DFT results

compound  symmetry  theory  remark  result
SrZn2O3  Immm  r2SCAN0  -  unit cell volume (12 atoms) 145.3 Å³
Rb2RuNbO6  R-3  r2SCAN meta-GGA  -  unit cell volume (hexagonal axes) 962.4 Å³; number of formula units Z 6; volume per atom 16.04 Å³
Sc2Th3N6  C2/m  r2SCAN meta-GGA  -  conventional cell volume 359.9 Å³; number of atoms in the cell 22
KTa2Te4  C2/m  r2SCAN meta-GGA  -  unit cell volume (Z = 2) 423.8 Å³
Sr2AlIrS5  P2/c  r2SCAN meta-GGA  -  cell volume V (36 atoms) 866.2 Å³; volume per atom 24.06 Å³
B1 InP  -  DFT-LDA  -  unit cell volume 161.9 Å³; number of formula units Z 4; volume per atom 20.24 Å³
Li2ReO4  Cmce  r2SCAN meta-GGA  -  conventional cell volume (Z = 4) 285.9 Å³
RaP2O6  P-31m  MS-PBEl  -  cell volume (Z = 1) 111.6 Å³
Ti3AlC2 MAX phase  -  MACE-MPA-0 (machine-learned potential)  -  unit-cell volume 152.3 Å³; number of atoms in the cell 12
TaNb3As2P2  Cm  GGA-PBE  -  cell volume (16 atoms) 269.1 Å³
Ta4GaGeC2  Amm2  r2SCAN meta-GGA  -  unit cell volume (16 atoms) 227.3 Å³
TaCo2Te3  P21/m  r2SCAN+rVV10  -  unit cell volume (12 atoms) 275.8 Å³
Pd3Ga2B  Pmm2  HSE06 hybrid DFT  -  cell volume (Z = 1) 83.20 Å³
Ca3Ir2Ga2  Pbcm  r2SCAN meta-GGA  -  volume of the conventional unit cell (Z = 4) 617.1 Å³
Ba3Sb  Pnma  r2SCAN+rVV10  -  cell volume V (Z = 4) 776.2 Å³
CaCu2Al2  I4/mmm  GGA-PBEsol  -  unit cell volume 350.1 Å³; number of atoms in the cell 20
Sr2PtNiO6  R-3  GGA-PBEsol  -  unit-cell volume (hexagonal axes) 346.8 Å³; number of atoms in the cell 30
Ca5Ta4O15  P-3c1  HSE06 hybrid DFT  -  unit cell volume (Z = 2) 606.2 Å³
SrMgZnSi2  P4/nmm  PET-OMat-S (machine-learned potential)  -  cell volume 211.0 Å³; number of atoms in the cell 10; volume per atom 21.10 Å³
Au2GeO3  P212121  r2SCAN meta-GGA  -  volume of the unit cell 349.9 Å³; number of formula units Z 4
VSnTaS6  Cm  rev-vdW-DF2  -  unit cell volume (18 atoms) 360.5 Å³; volume per atom 20.03 Å³
NaLiBe3O4  C2/m  r2SCAN meta-GGA  -  cell volume 323.3 Å³; number of atoms in the cell 36
W3Cr3C2N4  P3m1  MACE-MPA-0 (machine-learned potential)  -  cell volume (12 atoms) 110.9 Å³
W4Fe5Ge  P4/mmm  GGA-PBEsol  -  cell volume V 128.6 Å³; number of atoms in the cell 10
L12 ZrIr3  Pm-3m  GGA-PBEsol  -  volume of the conventional unit cell (Z = 1) 60.83 Å³; volume per atom 15.21 Å³
Sc4NiAu3Pb4  I-42m  r2SCAN meta-GGA  -  conventional cell volume (Z = 2) 546.7 Å³
Rb2PdBrCl2I  Amm2  HSE06 hybrid DFT  -  conventional cell volume (Z = 2) 522.6 Å³
Ti3Pd2PtGe2Si  Amm2  DFT-LDA  -  conventional cell volume (18 atoms) 263.2 Å³; volume per atom 14.62 Å³
Cu2Te  Fm-3m  AM05  -  volume of the unit cell 228.0 Å³; number of formula units Z 4; volume per atom 19.00 Å³
TiWAlC  P-3m1  r2SCAN+SOC  -  volume of the conventional unit cell 107.2 Å³; number of atoms in the cell 8
V2CP MAX phase  -  GGA-PBEsol  -  unit cell volume 86.17 Å³; number of atoms in the cell 8; volume per atom 10.77 Å³
chlorothiazide form I (C7H6ClN3O4S2)  -  r2SCAN+D3(BJ)-ATM  doubtful: the cell isn't fully relaxed  volume of the conventional unit cell 259.4 Å³; number of formula units Z 1